Simulation summary

Q: What does r2SCAN meta-GGA give for cubic Sc$_{6}$Ag$_{2}$CO (space group #225)?
A: The scandium 3d occupation number per atom is 1.8, the barycentre of the filled part of the Sc 3d band referenced to the Fermi energy is -1.83 eV, the silver 4d occupation number per atom is 9.7, the barycentre of the filled part of the Ag 4d band referenced to the Fermi energy is -4.85 eV, the carbon 2p occupation number per atom is 3.5 and the barycentre of the filled part of the C 2p band referenced to the Fermi energy is -2.91 eV.

Task: estimate the r²SCAN+U+rVV10 result for triclinic TlMnGe$_{2}$Br$_{8}$ (space group #2).
Answer: depth of the opposite-spin VBM below the overall VBM 0.11 eV and opposite-spin conduction band edge above the CBM 2.32 eV

Q: What does r2SCAN meta-GGA give for tetragonal LaCu$_{2}$SiP (space group #107)?
A: The reflectance at 450 nm is 50 %, the reflectance at 550 nm is 47 %, the reflectance at 633 nm is 48 % and the reflectance at 650 nm is 48 %.

Q: What does r²SCAN+rVV10 with HSE06 band edges give for N on Te's site in AgZnInTe3 (space group Cm) (site 2a at 0.17 0 0.94, in the growth that favours it most)?
A: The midgap formation energy is 2.62 eV.

Task: estimate the HSE06 hybrid DFT result for monoclinic CsRb$_{2}$PaO$_{4}$ (space group #12).
Answer: calculated band gap 4.2 eV

Task: estimate the HSE06 hybrid DFT result for monoclinic GaAl$_{2}$As$_{2}$Bi (space group #8) (on the lattice of GaAl2As2Sb).
Answer: calculated smallest direct gap 1.049 eV

Task: estimate the r²SCAN+rVV10 result for a film of Fm-3m TiN(100) on Fm-3m PbTe(100).
Answer: d$_{min}$ (film–substrate) 3.21 Å

Q: What does r2SCAN meta-GGA give for D023 HfAl$_{3}$ (space group #139)?
A: The average interband dielectric loss factor ε″ over the 800–2500 nm band is 26.